DFT results

Formula & Space group & Method & Result \\
\hline
MgIn$_{2}$SnAs$_{4}$ & #121 & r2SCAN+rVV10 & unit-cell volume 443.5 Å³; number of formula units Z 2 \\
Ga$_{2}$AlB$_{3}$ & #194 & r2SCAN & unit cell volume 138.5 Å³; number of formula units Z 2; volume per atom 11.54 Å³ \\
InCu3O2 & Cmme & r2SCAN & volume of the unit cell 362.5 Å³; number of atoms in the cell 24 \\
PbRu2ZrO6 & P4/mmm & PBEsol & unit cell volume (10 atoms) 115.8 Å³ \\
Hf$_{4}$Bi$_{5}$Sb$_{3}$ & #42 & PET-MAD-S 1.6 (machine-learned potential) & conventional cell volume (Z = 4) 1244 Å³ \\
NbMoS4 & Pmn21 & GFN1-xTB (tight binding) & conventional cell volume 201.0 Å³; number of formula units Z 2; volume per atom 16.75 Å³ \\
Hf2ZrSnO8 & I-42m & PBE+D3(BJ) & cell volume 272.9 Å³; number of atoms in the cell 24 \\
PdSn$_{4}$ & #68 & PBEsol & volume of the conventional unit cell (20 atoms) 470.5 Å³ \\
TaNb$_{3}$C$_{4}$ & #221 & r2SCAN & volume of the unit cell 91.00 Å³; number of formula units Z 1 \\
BaAgSF & P4/nmm & PBEsol & unit cell volume (8 atoms) 161.4 Å³; volume per atom 20.17 Å³ \\
Zn4KSbO7 & P6_3mc & r2SCAN & unit-cell volume (26 atoms) 324.5 Å³ \\
Sr$_{5}$Zn$_{2}$Sn & #140 & r2SCAN & unit cell volume (Z = 4) 1156 Å³; volume per atom 36.12 Å³ \\